Simulation summary

| crystal | space group | case | theory | result |
|---|---|---|---|---|
| RhGaSn intermetallic | F4̄3m, no. 216 | - | r2SCAN | CIELAB lightness L* 71; a* value 3; colour coordinate b* -5; C* value in CIELAB color space 6 |
| AgGaGeS₄ | I4̄, no. 82 | missing sulfur atom (v_S) | DD-RSH-CAM | (+2/0) defect level above the top of the valence band 1.19 eV; (+2/0) defect level below the bottom of the conduction band 2.54 eV; (0/-1) defect level above the top of the valence band 2.54 eV; (0/-1) defect level below the bottom of the conduction band 1.19 eV; (-1/-2) defect level above the top of the valence band 3.03 eV; (-1/-2) defect level below the bottom of the conduction band 0.71 eV |